We ran r2SCAN+rVV10 shifted to the HSE06 gap on C8H8Br2CoN2S2 (C2/c) and found that its principal refractive index at 589 nm (axis inclined 25° to c) is 1.77, its index of refraction along b at a wavelength of 589 nm is 2.01 and its n(589 nm) at 38° from the a axis is 2.30.